Computed values

At the r²SCAN+rVV10 with HSE06 band edges level, mercury-site lanthanum (La_Hg) in cinnabar-type mercury selenide (remark: further charges may be stable) shows a transition level ε(+/0) measured from the VBM of 1.41 eV and a transition level ε(+/0) measured down from the CBM of 0.02 eV. According to PET-MAD-S 1.6 (machine-learned potential), BAl5N4P2 [P3m1] has a wavenumber of the lowest-lying optical phonon at the Brillouin zone centre (negative if imaginary) of 85.95 cm^-1. According to r²SCAN+rVV10 with HSE06 band edges, Pmc21 InGaN2(100) [wurtzite (11-20)] on R-3m RbDyO2(0001) (remark: 4f levels left out) has a valence band discontinuity ΔEv (positive if higher in InGaN2) of -1.21 eV and a conduction band discontinuity ΔEc (positive if higher in InGaN2) of -4.66 eV. At the r²SCAN+rVV10 level, Na2Th2Ir5Si5 [P4/mmm] shows a ρ of 10.02 g/cm3, an energy above the convex hull of competing phases of 10 meV atom⁻¹, a cohesive energy of the solid of 6.43 eV per atom and an electronic density of states at the Fermi level N(EF) of 0.47 per eV per atom. According to r2SCAN, K3BiO4 [P-1] (at 300 K) has a lattice thermal conductivity κL of an individual 100 nm crystallite along the a axis of 0.99 W m⁻¹ K⁻¹, a b-axis κph within one 100 nm crystallite of 1.0 W m⁻¹ K⁻¹ and a κL ∥ c (within one 100 nm grain) of 0.90 W m⁻¹ K⁻¹. According to HSE06, MgAgAs-type ErAuSn(311) surface (outermost layer half a layer of Au, subsurface Sn, from the bulk band edges) (remark: 4f levels left out) has a surface ionization energy of 3.98 eV. According to r²SCAN+rVV10, Ca2LaAgSe4 [P2/m] has a distance to the convex hull of 77 meV atom⁻¹, a cohesive energy of the solid of 4.69 eV per atom and a ρ of 5.11 g/cm3. According to r²SCAN+rVV10, C13H9MnNO5 [Imma] has a ρ of 1.61 g/cm3. According to r2SCAN, NbVPd2 [P4/mmm] has a bulk resistivity times mean free path along the axis where the product is largest of 14.9 ×10⁻¹⁶ Ω m². At the r2SCAN level, Ba2Sr6RhAu [Fm-3m] shows an electric field gradient Vzz at Ba of 0.00 ×10²¹ V/m², an electric field gradient Vzz at Sr of -7.29 ×10²¹ V/m², an EFG asymmetry (Sr) of 0.00, a magnitude of the Sr quadrupole coupling constant of 53.8 MHz, a highest zero-field quadrupole resonance frequency of the Sr nuclei of 8.97 MHz and an electric field gradient Vzz at Rh of 0.00 ×10²¹ V/m². At the HSE06 level, LaAgCdSb2 [P3m1] (+3% shear strain between [11-20] and [1-100]) shows an average nearest-neighbor distance ⟨dNN⟩ of 2.920 angstrom, a shortest La–neighbor distance in the first coordination shell of 3.205 angstrom and a maximum first-shell La–neighbour separation r_max of 4.044 angstrom. At the r2SCAN level, the (101) surface of ScNi2B2C [I4/mmm] (no spin) shows a WF of 3.08 eV. At the r²SCAN with HSE06 band edges level, sulfur-site oxygen (O_S) in platinum(II) sulfide (PtS) [P42/mmc] (in the growth that favours it most) shows a formation energy (EF = Eg/2) of 0.77 eV. At the r2SCAN level, TiCuAl [Cmcm] shows a reflectance at a wavelength of 450 nm of 50 %, a reflectance at a wavelength of 550 nm of 50 %, a reflectance at a wavelength of 633 nm of 53 % and a reflectance at a wavelength of 650 nm of 54 %. At the HSE06 level, Y8GaP3Se4 [R-3m] shows an electronic density of states near the Fermi level (within about 0.4 eV) of 0.234 states/eV per atom. According to r2SCAN, Ag2Au2In(112) surface [C2/c] has a WF of 4.58 eV. At the r²SCAN+rVV10 level, BiSb3S6 [Pmc21] shows a shear modulus G of 18 GPa and a Young's modulus of 46 GPa. According to HSE06, half-Heusler HfRuSb(110) surface (8.8 Å film) has an electronic density of states near the Fermi level (within about 0.2 eV) of 0.687 states/eV per atom. At the HSE06 + spin-orbit coupling level, Ag5(PO4)Se [P4/nmm] shows an intrinsic carrier concentration ni at T = 900 K of 1.7e+16 per cm³. According to r²SCAN with the coupling to phonons, Ba5YO6 [C2/m] has a Sommerfeld coefficient γ (r2SCAN, SOC-corrected where applicable) of 6.41 mJ/(mol K²). At the HSE06 level, Cs5AsSe4F2 [Amm2] shows a calculated E_gap of 2.32 eV. In the lab, ZnSe (F-43m) shows a defect level above the valence band of 1.25 eV (for Fe, donor (0/+), substitutional on cation site) and a defect level above the valence band of 1.25 eV (for Fe, single donor (0/+)). At the HSE06 level, zinc-site iron (Fe_Zn) in zinc selenide (ZnSe) shows a transition level ε(+/0) measured from the VBM of 0.33 eV and a transition level ε(+/0) measured down from the CBM of 2.09 eV. At the r2SCAN level, Sc3MnRu4 [P4/mmm] shows a calculated E_gap of 0.00 eV. At the r²SCAN+rVV10 level, RaRuCl6 [C2/c] shows a distance to the convex hull of 0.0 meV atom⁻¹, a cohesive energy of the solid of 3.66 eV per atom, a ρ of 4.01 g/cm3 and a formation energy per atom including spin-orbit coupling of -1.628 eV per atom. According to PET-OMat-S (machine-learned potential), LaHgHfAs3 [P21/m] has a ΔHf of -0.78 eV per atom. According to r²SCAN+rVV10, Na2YSbTe4 [P2/m] has a calculated E_gap of 1.21 eV. According to r2SCAN, YMn2Si2(001) surface [I4/mmm] (outermost layer Y, subsurface Si) has a WF of 3.03 eV. According to HSE06+D3, olivine-type Tm2ZnS4 has a ΔHf of -1.97 eV per atom. According to r2SCAN, NiRh2Se4 [C2/m] has an avg. Bader charge (Ni) of 0.63 e, an avg. Bader charge (Rh) of 0.32 e and an avg. Bader charge (Se) of -0.32 e. At the r²SCAN+rVV10 level, Na4Ac3NpS8 [R-3m] shows a μ_Np of 3.67 μ_B. According to LC-ωPBE, the neutral palladium vacancy (V_Pd) in PdAg2F5 [P-1] (32-atom cell) has a calculated HOMO-LUMO energy gap ΔEHL of 4.927 eV, a total magnetization of the cell of 0.000 μ_B and a highest spin moment of any atom of 0.716 μ_B. According to r²SCAN+rVV10, a-La0.49Al0.23Zr0.16Sc0.12O1.58 (remark: a learned potential made the glass) has a mass density of 5.38 g/cm3.